DFT results

r2SCAN meta-GGA gives Ir2TiMg (Fm-3m) (at a temperature of 600 K) a phonon frequency below which 50% of the heat is carried for a grain size of 100 nm of 88 cm-1 and a phonon frequency below which 90% of the heat is carried for a grain size of 100 nm of 143 cm-1.
r²SCAN+rVV10 predicts that ordered Sr4As0.5P2.5 (I-4) has a mean imaginary part of the interband dielectric function from 800 to 2500 nm of 6.7.